DFT results

According to HSE06 hybrid DFT, Ag2TeS3 in C2/c has a theoretical band gap of 0.5 eV.
According to HSE06 hybrid DFT, C17H10FN3O2 in P-1 has a theoretical band gap of 3.1 eV.
At the r²SCAN+D3(BJ) level, Au2Al3 in P-3m1 (on the lattice of Pt2Al3) shows a theoretical band gap of 0.0 eV.
At the r²SCAN-L level, AgCu3Zn4 in P4/mmm (uniaxial strain ∥ [001]: +1.5%, transverse dimensions constant) shows a theoretical band gap of 0.0 eV.
At the HSE06 hybrid DFT level, Mn2GeSe4 in Pnma shows a theoretical band gap of 1.4 eV.
According to r2SCAN meta-GGA, Pr5Ga3 in I4/mcm (remark: 4f levels left out) has a theoretical band gap of 0.0 eV.
At the HSE06 hybrid DFT level, Na2LiAlF6 in P21/c shows a theoretical band gap of 9.9 eV.
According to HSE06 hybrid DFT, FeS in P42/mnm has a theoretical band gap of 1.2 eV. When FeS (P-62c) is measured, the band gap is 0.1 eV (p-type).
According to r2SCAN meta-GGA, CoNb8O9 in Pmmm has a theoretical band gap of 0.0 eV.
At the HSE06 hybrid DFT level, the (100) facet of SrScAgTe3 in P21/m (16.2 Å thick) shows a theoretical band gap of 1.2 eV.
At the DFT-LDA level, CdN6 in C2 (uniaxially strained by -1.2% along [100]) shows a theoretical band gap of 1.6 eV.
At the HSE06 hybrid DFT level, Ti15MoS32 in R-3m shows a theoretical band gap of 0.5 eV.
At the r2SCAN meta-GGA level, Mg2RuSn in F-43m shows a theoretical band gap of 0.0 eV.
According to SCAN0, GaN in P42/mnm has a theoretical band gap of 4.2 eV. Measurements on GaN (hexagonal, P63mc) find a band gap of 3.4 eV.
According to r2SCAN meta-GGA, BaAg2O4 in I41/a has a theoretical band gap of 1.3 eV.
According to HSE06 hybrid DFT, Na2BiSnBr8 in P2/m has a theoretical band gap of 0.8 eV.